Simulation summary

According to r2SCAN, orthorhombic intermetallic Ta$_{6}$RhPt$_{5}$ (space group Immm) has a states at Fermi level with spin-orbit coupling of 0.50 per eV per atom and a cohesive energy with spin-orbit coupling of 7.01 eV/atom. According to HSE06, rhombohedral YWN$_{3}$ (yttrium tungsten nitride) (space group R3c) has a computed band gap of 2.51 eV. At the r2SCAN+rVV10 level, orthorhombic C$_{6}$H$_{8}$MnN$_{10}$O$_{2}$ (space group Aea2) shows a Neel temperature of 8.2 K, a mean field temperature of 19 K, a Curie Weiss temperature of -19 K, a magnon bandwidth of 2.0 meV and a fastest magnon speed of 1.4 km/s. At the a dielectric-dependent hybrid + SOC level, Sr$_{0.5}$Ca$_{0.5}$Hf$_{0.75}$Sn$_{0.25}$O$_{3}$/SrSnO$_{3}$, (001) orientation, at the in-plane lattice constant of AgTa$_{0.5}$Nb$_{0.5}$O$_{3}$ shows a hole barrier from the first layer into the second of 0.351 eV, a computed first layer's gap of 6.886 eV and a computed second layer's gap of 4.667 eV. According to HSE06, a C$_\text{Si}$-Cl$_\text{C}$ pair in 4H-SiC (remark: C_Si–Cl_C can rearrange into a lower defect; shallow levels aren't counted) has a highest stable charge of 3 e. According to r2SCAN, β-MoB has a plasma energy of 6.9 eV, a root mean square Fermi speed of 0.66 ×10⁶ m/s, a coupling weighted logarithmic mean phonon energy of 30 meV, a coupling weighted root mean square phonon energy of 39 meV, a lambda times mean square phonon energy of 860 meV² and a phonon energy below which half of lambda lies of 26 meV. According to r2SCAN, trigonal SrRhV$_{2}$O$_{8}$ (strontium rhodium vanadium oxide) (space group P$\bar{3}$m1) has a magnetisation of 0.066 T and a spin polarisation at Fermi level of -100 %. At the r2SCAN level, monoclinic KCuGaF$_{6}$ (potassium copper gallium fluoride) (space group P2$_{1}$/c) shows a mean phonon frequency (K) of 99 cm-1, a mean phonon frequency (Cu) of 203 cm-1, a mean phonon frequency (Ga) of 260 cm-1 and a mean phonon frequency (F) of 302 cm-1. According to r2SCAN, orthorhombic intermetallic Mg$_{6}$Ag$_{5}$Al (space group Immm) has a width of hyperbolic range of 0.00 eV and a mean interband ε2 from 800 to 2500 nm of 34. At the r2SCAN level, rhombohedral intermetallic Sc$_{4}$Ru$_{3}$Sn (space group R$\bar{3}$m) shows a wavelength (dip in reflectance) of 440 nm and a reflectance (dip in reflectance) of 40 %. At the r2SCAN with HSE06 band edges level, the Li$_\text{Ca}$ defect in trigonal Ca$_{2}$MgO$_{3}$ (calcium magnesium oxide) (space group P$\bar{3}$m1) (remark: further charges may be stable) shows a zero phonon line (electron capture at charge 0) of 4.67 eV, a relaxation energy (electron capture at charge 0) of 1.15 eV, a mean phonon energy (electron capture at charge 0) of 57 meV, a lower bound on the Huang Rhys factor (electron capture at charge 0) of 20.3, a classical barrier to nonradiative capture (electron capture at charge 0) of 2.70 eV and an emission peak if radiative (electron capture at charge 0) of 3.52 eV. At the PET-OMat-S (machine-learned potential) level, L12-ordered CuPt$_{3}$ shows a highest zone-centre vibration of the computed cell of 214.8 cm⁻¹. According to r2SCAN, orthorhombic intermetallic TiAl (space group Pnma) has a mean Bader charge (Ti) of 0.82 e and a mean Bader charge (Al) of -0.82 e. According to r2SCAN+rVV10 with HSE06 band edges, the N$_\text{Se}$ defect in 1T-ZrSe$_{2}$ (space group P$\bar{3}$m1) has a transition level above valence band (0/-1) of 0.01 eV and a transition level below conduction band (0/-1) of 0.96 eV. At the a search for hops corrected in HSE06 (with a learned potential, which alone relaxed some or all structures) level, lithium niobate-type TiMgO$_{3}$ shows a migration barrier for interstitial H in all three directions, by HSE06 of 0.678 eV. According to DD-RSH-CAM, the W$_\text{i}$ defect in 2H-WSe$_{2}$ (space group P6$_{3}$/mmc) has a transition level above valence band (-1/-2) of 1.36 eV and a transition level below conduction band (-1/-2) of 0.16 eV.